First-principles data

TaNbCuAl3 (No. 160), uniaxial strain ∥ [1-100]: -2%; r2SCAN (remark: without LO-TO splitting); maximum zone-center phonon frequency (no LO-TO splitting): 567 cm⁻¹